1. Mg₇Bi in Fm3̄m: r²SCAN density of states at the Fermi level with spin-orbit coupling 0.40 per eV per atom
2. Cs₂Mo₃O₁₀ in C2/c: r²SCAN minimum Mo–O interatomic distance 1.71 angstrom, minimum Cs–O interatomic distance 3.10 angstrom
3. IrAl8 in I4/mmm: r²SCAN DOS near EF (about ±0.2 eV) 0.417 states/eV per atom
4. Sc₄AlN₂S in P6̄m2: r²SCAN heat of formation -1.67 eV per atom
5. Hf₂ZnP in P2₁/m: r²SCAN shear modulus G 83.9 GPa, Young modulus 212 GPa, negative ratio of transverse to axial strain 0.26, calculated density 11.2 g/cc, bulk modulus 146 GPa, universal anisotropy index A^U 0.95
6. La₂YSbO₇ in Imma, at 300 K: r²SCAN ω at 50% κph accumulation (100 nm grains) 75 cm-1, ω at 90% κph accumulation (100 nm grains) 346 cm-1
7. HgO2 in C2/m: r²SCAN+rVV10 heat of formation 0.00 eV per atom
8. AcCoH₆ in R3̄m: r²SCAN principal EFG component Vzz at the H site 1.07 ×10²¹ V/m², H quadrupolar asymmetry parameter ηQ 0.34, magnitude of the H quadrupole coupling constant 0.074 MHz, highest nuclear quadrupole resonance frequency of hydrogen 0.062 MHz
9. Co₃IrGa₄ in Pmmm: optB86b-vdW (remark: doubtful: it includes the strain energy of another functional's geometry) heat of formation -0.31 eV per atom
10. Ag2HgGeTe3S in P1: PBE0 (remark: doubtful: it includes the strain energy of another functional's geometry) Ag₂HgGeTe₄–Ag₂HgGeS₄ mixing energy (I4̄ endmembers as reference) 16.82 meV/atom
11. Pb₄CdSTe₄ in R3̄m, +3% uniaxial strain along [1-100], other dimensions held: r²SCAN (remark: without LO-TO splitting) highest-frequency Γ mode without LO–TO splitting 183 cm-1
12. LiCeCuS₃ in P2₁/m: r²SCAN shifted to the HSE06 gap calculated absorption onset relative to the band gap 0.09 eV, direct-transition absorption onset at α = 10 × 10⁴ cm⁻¹ 1.36 eV, absorption coefficient at 589 nm from direct transitions 36 per μm, theoretical maximum power conversion efficiency of a 0.5 μm thick solar cell from direct absorption 29.9 %
13. amorphous 58.3HfO₂-27.4SiO₂-10.9Y₂O₃-3.4La₂O₃ (mol%): r²SCAN+rVV10 (remark: a learned potential made the glass) mass density (ρ) 6.85 g/cc
14. MgPt3O6 in Cmmm, F on O's site, site 4j at 0 0.15 0.5: r²SCAN with HSE06 band edges (remark: further charges may be stable) unpaired electron count at charge +1 0.00, unpaired electron count at charge -1 2
15. LaRu₂SiAs in I4mm: HSE06 bulk modulus 137 GPa
16. Er₂SiO₄Se in Pbcm: r²SCAN average phonon frequency of the Er atoms 122 cm-1, average phonon frequency of the Si atoms 591 cm-1, average phonon frequency of the O atoms 495 cm-1, average phonon frequency of the Se atoms 144 cm-1
17. CdLa3O in Pm-3m, -1% uniaxial strain along [110]: PBEsol (remark: without LO-TO splitting) highest-frequency Γ mode without LO–TO splitting 367 cm-1
18. Mo₂Al₃ in I4/mmm, -2.4% biaxial strain in the (001) plane: HSE06 calculated band gap 0.00 eV
19. Ge₃Si₄ in R3m: LDA V/N 20.5 Å³/atom
20. HfRhPdIn in F-43m: r²SCAN density of states at the Fermi level with spin-orbit coupling 0.57 per eV per atom
21. C₈H₁₀CdClN₅O₂S₂ in P2₁: r²SCAN+rVV10 second-order elastic constant C44 11.2 GPa, second-order elastic constant C55 8.5 GPa, second-order elastic constant C66 14.9 GPa, second-order elastic constant C15 -0.9 GPa, second-order elastic constant C25 -3.7 GPa, second-order elastic constant C35 0.5 GPa
22. LaHfSbO6 in P-31c, at 300 K: r²SCAN ω at 50% κph accumulation (100 nm grains) 64 cm-1, ω at 90% κph accumulation (100 nm grains) 207 cm-1
23. Mg₆AuIn₃ in P2₁/m: r²SCAN minimum Mg–Au interatomic distance 2.77 angstrom, nearest-neighbour spacing d(Mg–Mg) 2.99 angstrom, minimum Mg–In interatomic distance 3.05 angstrom
24. MgAl₂B₆(101̄0) surface in P6/mmm, 18.2 Å film: SevenNet-l3i5 (machine-learned potential) E_surf 2.32 J/m²